## AgCd2InSe4 (I-42m)
GGA-PBEsol results
Hill shear modulus: 14.88 GPa
isotropic Young's modulus in the Voigt–Reuss–Hill (VRH) scheme: 40.82 GPa
elastic tensor component C<sub>11</sub>: 64.51 GPa
elastic tensor component C<sub>12</sub>: 47.51 GPa
elastic tensor component C<sub>13</sub>: 47.15 GPa
elastic tensor component C<sub>33</sub>: 63.76 GPa

## VAuO<sub>3</sub> (R-3)
EV93 results
computed band gap E<sub>g</sub>: 0.62 eV